{"compound": "CaNiCuSi", "space_group": "P63mc", "method": "DFT (r2SCAN)", "unit-cell volume [Å³]": 137.7, "number of atoms in the cell": 8}
{"compound": "B2Ba4N4O", "space_group": "C2/m, #12", "method": "DFT (r2SCAN)", "unit-cell volume (Z = 2) [Å³]": 445.7, "volume per atom [Å³]": 20.26}
{"compound": "NaAlSnTeSe3", "space_group": "P1", "method": "DFT (r2SCAN)", "unit-cell volume (7 atoms) [Å³]": 221.2}
{"compound": "HfN3Ta", "space_group": "Pnma, #62", "method": "hybrid DFT (HSE06)", "unit-cell volume [Å³]": 210.0, "number of formula units Z": 4}
{"compound": "Cd4SSeTe2", "space_group": "R3m", "method": "Stillinger-Weber (force field)", "unit-cell volume (hexagonal axes) [Å³]": 718.3, "number of formula units Z": 3}
{"compound": "In2Te6Zn3", "space_group": "C2, #5", "method": "r²SCAN+rVV10", "unit-cell volume [Å³]": 694.1, "number of atoms in the cell": 22}
{"compound": "Pt2ScW", "space_group": "Amm2, #38", "method": "MACE-MPA-0 (machine-learned potential)", "unit-cell volume (Z = 2) [Å³]": 132.8, "volume per atom [Å³]": 16.60}
{"compound": "IrLa3O7", "space_group": "Cmcm, #63", "method": "DFT (r2SCAN)", "unit-cell volume (44 atoms) [Å³]": 638.4}
{"compound": "Hg2Nb2O7", "space_group": "Ima2, #46", "method": "DFT (r2SCAN)", "unit-cell volume [Å³]": 578.6, "number of formula units Z": 4}
{"compound": "Al2Cu", "space_group": "Immm, #71", "method": "DFT (PBE)", "unit-cell volume (6 atoms) [Å³]": 88.34}
{"compound": "Cd7STe6", "space_group": "R-3m, #166", "method": "DFT (PBEsol)", "unit-cell volume (hexagonal axes) [Å³]": 1087, "number of atoms in the cell": 42}
{"compound": "Cr2Fe", "space_group": "Cmcm", "method": "MACE-MPA-0 (machine-learned potential)", "unit-cell volume (12 atoms) [Å³]": 139.8, "volume per atom [Å³]": 11.65}
{"compound": "Si7Sn", "space_group": "R-3m, #166", "method": "DFT (r2SCAN)", "unit-cell volume (hexagonal axes, 48 atoms) [Å³]": 1030}
{"compound": "BaZrSb2", "space_group": "I-42d", "method": "HSE06+D3", "unit-cell volume [Å³]": 555.7, "number of atoms in the cell": 16, "volume per atom [Å³]": 34.73}
{"compound": "CO2-III", "method": "HSE06+D3", "remark": "doubtful: two programs disagree under rVV10", "unit-cell volume (Z = 4) [Å³]": 182.0}
{"compound": "MnFeSb", "space_group": "P4/nmm", "method": "PET-OMat-S (machine-learned potential)", "unit-cell volume (6 atoms) [Å³]": 97.08}
{"compound": "Cu2KSe2", "space_group": "I4/mmm, #139", "method": "rev-vdW-DF2", "unit-cell volume (10 atoms) [Å³]": 212.1}
{"compound": "MoNi", "space_group": "P4/mmm, #123", "method": "SevenNet-0 (machine-learned potential)", "unit-cell volume (2 atoms) [Å³]": 26.56, "volume per atom [Å³]": 13.28}
{"compound": "AgCuHf2K2O6", "space_group": "Amm2, #38", "method": "DFT (r2SCAN)", "unit-cell volume (Z = 2) [Å³]": 386.1}
{"compound": "C54 Si2Ti", "method": "DFT (PBEsol)", "unit-cell volume (24 atoms) [Å³]": 331.0}
{"compound": "Ta5W2Os2", "space_group": "C2/m", "method": "DFT (PBE)", "unit-cell volume [Å³]": 302.0, "number of formula units Z": 2}
{"compound": "Cu2NiSn4", "space_group": "R-3m, #166", "method": "MACE-MPA-0 (machine-learned potential)", "unit-cell volume (hexagonal axes, Z = 3) [Å³]": 422.9, "volume per atom [Å³]": 20.14}
{"compound": "CIrSr2Zn", "space_group": "P4/mmm, #123", "method": "DFT (r2SCAN)", "unit-cell volume (Z = 1) [Å³]": 115.9}
{"compound": "Al2In2NP3", "space_group": "Pmm2, #25", "method": "DFT (r2SCAN)", "unit-cell volume [Å³]": 159.7, "number of atoms in the cell": 8}
{"compound": "Li3NpS4", "space_group": "P2/c, #13", "method": "DFT (r2SCAN)", "unit-cell volume (Z = 2) [Å³]": 302.2, "volume per atom [Å³]": 18.89}
{"compound": "BeHg3Se3Te", "space_group": "Amm2, #38", "method": "r²SCAN-L", "unit-cell volume (Z = 2) [Å³]": 449.0}
{"compound": "Cu3GeMg2", "space_group": "P63/mmc, #194", "method": "DFT (PBEsol)", "unit-cell volume [Å³]": 172.5, "number of formula units Z": 2, "volume per atom [Å³]": 14.38}
{"compound": "L21 AlNi2Zr", "method": "DFT (LDA)", "unit-cell volume [Å³]": 215.8, "number of formula units Z": 4, "volume per atom [Å³]": 13.49}
{"compound": "SSc", "space_group": "P63/mmc, #194", "method": "r²SCAN+rVV10", "unit-cell volume [Å³]": 71.44, "number of atoms in the cell": 4}
{"compound": "Ge3Si", "space_group": "Pmn21, #31", "method": "DFT (r2SCAN)", "unit-cell volume [Å³]": 176.3, "number of atoms in the cell": 8}
{"compound": "Hf4VC2N3", "space_group": "I4mm", "method": "SevenNet-l3i5 (machine-learned potential)", "unit-cell volume (20 atoms) [Å³]": 234.6}
{"compound": "CoMn2Pt", "space_group": "P4/mmm, #123", "method": "DFT (PBEsol)", "unit-cell volume (4 atoms) [Å³]": 51.45}